Task: estimate the DFT-r2SCAN result for orthorhombic Mg14CaSi (space group Amm2).
Answer: energy above hull (E_hull) 107 meV/atom, energy of cohesion 1.91 eV per atom, N(EF) 0.42 per eV per atom, bare Sommerfeld coefficient 15.8 mJ/(mol K²) and mass density 1.86 g/cm³

Task: estimate the PBEsol+DMFT result for LaTi2Al4 (space group I4/mmm).
Answer: γ 24.423 mJ/(mol K²)

Q: What does DFT-r2SCAN give for orthorhombic In4MgCa (space group Immm)?
A: The energy above hull (E_hull) is 43 meV/atom, the energy of cohesion is 2.54 eV per atom, the N(EF) is 0.33 per eV per atom, the bare Sommerfeld coefficient is 4.68 mJ/(mol K²) and the mass density is 5.53 g/cm³.

Q: What does DFT-r2SCAN give for tetragonal Ga5AuY (space group P4/mmm)?
A: The energy above hull (E_hull) is 93 meV/atom, the energy of cohesion is 3.45 eV per atom, the N(EF) is 0.32 per eV per atom, the bare Sommerfeld coefficient is 5.32 mJ/(mol K²), the mass density is 7.83 g/cm³ and the ΔEf with SOC is -0.359 eV per atom.

Q: What does DFT-r2SCAN give for amorphous Ni75P25 (remark: a learned potential made the glass)?
A: The S_vib(300 K) is 3.43 k_B per atom and the phonon zero-point energy is 41.0 meV/atom.

Q: What does r2SCAN+rVV10 give for monoclinic CuRhSb6 (space group C2/m)?
A: The energy above hull (E_hull) is 76 meV/atom, the energy of cohesion is 3.48 eV per atom, the N(EF) is 0.41 per eV per atom, the bare Sommerfeld coefficient is 7.68 mJ/(mol K²), the mass density is 7.33 g/cm³ and the ΔEf with SOC is -0.139 eV per atom.

Q: What does r2SCAN+DMFT at 600 K with a fixed double counting give for rhombohedral Mn3VNb2 (space group R-3m) (double counting: fixed, bands: r2scan, kelvin: 600)?
A: The minimum of the magnetic-ion character at the VBM and at the CBM (DMFT, 0 if gapless or if the gap is set by a wide band) is 0.00 % and the electronic heat capacity coefficient by DMFT is 24.6 mJ/(mol K²).

Q: What does DFT-r2SCAN give for cubic Ru2TiSc (space group Fm-3m)?
A: The energy above hull (E_hull) is 23 meV/atom, the energy of cohesion is 6.03 eV per atom, the N(EF) is 0.50 per eV per atom, the bare Sommerfeld coefficient is 4.68 mJ/(mol K²) and the mass density is 8.03 g/cm³.

Task: estimate the DFT-r2SCAN result for monoclinic Al7Zn3 (space group C2/m).
Answer: energy above hull (E_hull) 42 meV/atom, energy of cohesion 2.91 eV per atom, N(EF) 0.35 per eV per atom, bare Sommerfeld coefficient 8.2 mJ/(mol K²) and mass density 4.09 g/cm³

Experiment gives MgO (Fm-3m) a heat capacity of 37.15 J/(mol K) (single crystal, 298 K, macrocrystal).
Task: estimate the a learned potential, harmonic, at constant volume, without any electrons' part, on a structure that the potential relaxed and DFT didn't result for cubic MgO (space group Fm-3m) (element: Mg).
Answer: harmonic phonon heat capacity at 298 K calculated with a machine-learned potential 36.0 J/(mol K)

Task: estimate the r2SCAN+rVV10 result for orthorhombic Y4SbSe2 (space group Cmcm).
Answer: energy above hull (E_hull) 30 meV/atom, energy of cohesion 5.21 eV per atom, N(EF) 0.55 per eV per atom, bare Sommerfeld coefficient 9.03 mJ/(mol K²), mass density 5.70 g/cm³ and ΔEf with SOC -1.561 eV per atom

Task: estimate the DFT-r2SCAN result for Ba2NiCoN2 (space group Pmmm).
Answer: energy above hull (E_hull) 85 meV/atom, energy of cohesion 4.32 eV per atom, N(EF) 0.27 per eV per atom, bare Sommerfeld coefficient 3.84 mJ/(mol K²) and mass density 6.21 g/cm³

Q: What does DFT-r2SCAN give for orthorhombic IrRhRuTi (space group Pmmm)?
A: The energy above hull (E_hull) is 65 meV/atom, the energy of cohesion is 6.45 eV per atom, the N(EF) is 1.04 per eV per atom, the bare Sommerfeld coefficient is 9.84 mJ/(mol K²), the mass density is 13.1 g/cm³ and the ΔEf with SOC is -0.563 eV per atom.

Q: What does r2SCAN+rVV10 give for rhombohedral Ni2SbSe3 (space group R-3m)?
A: The energy above hull (E_hull) is 102 meV/atom, the energy of cohesion is 3.70 eV per atom, the N(EF) is 0.46 per eV per atom, the bare Sommerfeld coefficient is 6.48 mJ/(mol K²), the mass density is 6.78 g/cm³ and the ΔEf with SOC is -0.250 eV per atom.

Q: What does r2SCAN+rVV10 give for hexagonal HgNaSb (space group P6_3mc)?
A: The energy above hull (E_hull) is 0.0 meV/atom, the energy of cohesion is 1.90 eV per atom, the N(EF) is 0.04 per eV per atom, the bare Sommerfeld coefficient is 0.27 mJ/(mol K²), the mass density is 7.47 g/cm³ and the ΔEf with SOC is -0.369 eV per atom.

Q: What does DFT-r2SCAN give for hexagonal Al3Y10Sb3 (space group P-62m)?
A: The energy above hull (E_hull) is 0.0 meV/atom, the energy of cohesion is 4.48 eV per atom, the N(EF) is 0.55 per eV per atom, the bare Sommerfeld coefficient is 20.6 mJ/(mol K²), the mass density is 5.01 g/cm³ and the ΔEf with SOC is -0.753 eV per atom.

Task: estimate the DFT-r2SCAN result for La2YbNiPt2Pb3 (space group Amm2).
Answer: energy above hull (E_hull) 4 meV/atom, energy of cohesion 4.65 eV per atom, N(EF) 0.78 per eV per atom, bare Sommerfeld coefficient 16.56 mJ/(mol K²), mass density 11.89 g/cm³ and ΔEf with SOC -0.819 eV per atom

Task: estimate the DFT-r2SCAN result for orthorhombic Zn4RuLa (space group Pmma).
Answer: energy above hull (E_hull) 43 meV/atom, energy of cohesion 2.96 eV per atom, N(EF) 0.45 per eV per atom, bare Sommerfeld coefficient 6.30 mJ/(mol K²) and mass density 7.59 g/cm³

When Mg2SiO4 (Fd-3m) is measured, the heat capacity is 113 J/(mol K) (ringwoodite, 300 K).
Task: estimate the r2SCAN, quasi-harmonic to first order, at constant pressure, with the electrons' part, if any result for spinel Mg2SiO4.
Answer: heat capacity at constant pressure at 300 K (r2SCAN) 116.2 J/(mol K)

Q: What does DFT-r2SCAN give for orthorhombic Pt5Y3 (space group Cmcm)?
A: The energy above hull (E_hull) is 9 meV/atom, the energy of cohesion is 6.34 eV per atom, the N(EF) is 0.35 per eV per atom, the bare Sommerfeld coefficient is 6.56 mJ/(mol K²), the mass density is 13.1 g/cm³ and the ΔEf with SOC is -1.194 eV per atom.

Q: What does DFT-r2SCAN give for tetragonal Y5La4 (space group I4/mmm)?
A: The energy above hull (E_hull) is 36 meV/atom, the energy of cohesion is 4.00 eV per atom, the N(EF) is 0.91 per eV per atom, the bare Sommerfeld coefficient is 19.35 mJ/(mol K²) and the mass density is 5.14 g/cm³.

Q: What does DFT-r2SCAN give for tetragonal Mn3NbTa2 (space group P4/mmm)?
A: The energy above hull (E_hull) is 17 meV/atom, the energy of cohesion is 5.42 eV per atom, the N(EF) is 0.25 per eV per atom, the bare Sommerfeld coefficient is 3.48 mJ/(mol K²), the mass density is 12.12 g/cm³ and the ΔEf with SOC is -0.089 eV per atom.

Q: What does DFT-r2SCAN give for monoclinic Al13Os4 (space group C2/m)?
A: The energy above hull (E_hull) is 0.0 meV/atom, the energy of cohesion is 5.16 eV per atom, the N(EF) is 0.27 per eV per atom, the bare Sommerfeld coefficient is 10.7 mJ/(mol K²), the mass density is 7.11 g/cm³ and the ΔEf with SOC is -0.489 eV per atom.

Task: estimate the PBEsol+DMFT result for tetragonal Rh2LaSi2C (space group I4/mmm).
Answer: γ 6.888 mJ/(mol K²)

Task: estimate the PBEsol+DMFT result for orthorhombic FeHfP (space group Pnma).
Answer: γ 7.362 mJ/(mol K²)

Task: estimate the DFT-r2SCAN result for tetragonal AgNi12Mn3 (space group P4/mmm).
Answer: energy above hull (E_hull) 72 meV/atom, energy of cohesion 4.35 eV per atom, N(EF) 0.60 per eV per atom, bare Sommerfeld coefficient 22.7 mJ/(mol K²) and mass density 8.89 g/cm³

Task: estimate the r2SCAN+rVV10 result for amorphous Ge32.5As10Se57.5 (remark: a learned potential made the glass).
Answer: S_vib(300 K) 4.77 k_B per atom and phonon zero-point energy 27.9 meV/atom

Task: estimate the r2SCAN, harmonic result for rhombohedral Sc2Ba9Si6O24 (space group R-3).
Answer: upper edge divided by lower edge of the lowest-frequency gap in the r2SCAN phonon spectrum (set to 1 without a gap) 1.12, r2SCAN ZPE 69.6 meV/atom and harmonic vibrational entropy at 298 K from r2SCAN 931 J/(mol K)

Q: What does DFT-r2SCAN give for tetragonal In4Zn3Ba2Ge (space group P-4m2)?
A: The energy above hull (E_hull) is 54 meV/atom, the energy of cohesion is 2.60 eV per atom, the N(EF) is 0.33 per eV per atom, the bare Sommerfeld coefficient is 7.8 mJ/(mol K²) and the mass density is 6.46 g/cm³.

Q: What does DFT-r2SCAN give for triclinic Pt3Ni2 (space group P-1)?
A: The energy above hull (E_hull) is 40 meV/atom, the energy of cohesion is 5.36 eV per atom, the N(EF) is 0.83 per eV per atom, the bare Sommerfeld coefficient is 9.85 mJ/(mol K²), the mass density is 17.03 g/cm³ and the ΔEf with SOC is -0.079 eV per atom.

Task: estimate the DFT-r2SCAN result for orthorhombic Ga2RhCa (space group Cmcm).
Answer: energy above hull (E_hull) 27 meV/atom, energy of cohesion 3.99 eV per atom, N(EF) 0.48 per eV per atom, bare Sommerfeld coefficient 4.48 mJ/(mol K²) and mass density 6.17 g/cm³

Q: What does DFT-r2SCAN give for cubic IrCo3 (space group Pm-3m)?
A: The energy above hull (E_hull) is 18 meV/atom, the energy of cohesion is 5.31 eV per atom, the N(EF) is 0.80 per eV per atom, the bare Sommerfeld coefficient is 7.52 mJ/(mol K²), the mass density is 12.71 g/cm³ and the ΔEf with SOC is 0.018 eV per atom.